DFT results

With DFT-r2SCAN, we obtain for Ga4InN5 in I-4m2, #119 a volume of the conventional unit cell (20 atoms) of 242.8 Å³.